Simulation summary

compound & space group & theory & remark & ΔE$_{mix}$ vs. I$\bar{4}$2d MgZnSe$_2$ and I$\bar{4}$2d MgZnS$_2$ [meV per atom] \\
\hline
ordered Mg$_{0.5}$Zn$_{0.5}$Se$_{0.5}$S$_{0.5}$ & #9 & HSE06 & doubtful: it includes the strain energy of another functional's geometry & 4.523 \\